{"compound": "alpha-germanium", "method": "DFT (LDA)", "conventional cell volume (8 atoms) [Å³]": 174.8}